{"compound": "orthorhombic Sr₃Ag₂O₅", "space_group": "Immm, orthorhombic", "method": "DFT (r2SCAN)", "T_vis of a 10 nm film [%]": 88, "hyperbolic bandwidth [eV]": 1.74, "average interband ε₂ between 800 and 2500 nm": 3.6}
{"compound": "La5As4Se", "space_group": "C2/m", "method": "r²SCAN+rVV10", "T_vis of a 10 nm film [%]": 48, "hyperbolic bandwidth [eV]": 0.00, "average interband ε₂ between 800 and 2500 nm": 0.38}
{"compound": "orthorhombic Ca₆Pt₂Au", "space_group": "Immm, orthorhombic", "method": "DFT (r2SCAN)", "T_vis of a 10 nm film [%]": 38, "hyperbolic bandwidth [eV]": 0.00, "average interband ε₂ between 800 and 2500 nm": 24}
{"compound": "monoclinic Ca₂AgAu", "space_group": "P2₁/m, monoclinic", "method": "DFT (r2SCAN)", "T_vis of a 10 nm film [%]": 41, "hyperbolic bandwidth [eV]": 0.00, "average interband ε₂ between 800 and 2500 nm": 27}
{"compound": "orthorhombic Ca₂AuZn", "space_group": "Amm2, orthorhombic", "method": "DFT (r2SCAN)", "T_vis of a 10 nm film [%]": 51, "hyperbolic bandwidth [eV]": 0.00, "average interband ε₂ between 800 and 2500 nm": 32}
{"compound": "Hf3Zr3NbN8", "space_group": "R-3m", "method": "DFT (r2SCAN)", "T_vis of a 10 nm film [%]": 82, "hyperbolic bandwidth [eV]": 0.00, "average interband ε₂ between 800 and 2500 nm": 20}
{"compound": "hexagonal ordered Ba₀.₅Sr₀.₅Ga₂", "space_group": "P6/mmm, hexagonal", "method": "DFT (r2SCAN)", "T_vis of a 10 nm film [%]": 53, "hyperbolic bandwidth [eV]": 0.00, "average interband ε₂ between 800 and 2500 nm": 20}
{"compound": "trigonal Ba₃LaSb₂O₉", "space_group": "P3̄m1, trigonal", "method": "DFT (r2SCAN)", "T_vis of a 10 nm film [%]": 88, "hyperbolic bandwidth [eV]": 0.81, "average interband ε₂ between 800 and 2500 nm": 0.00}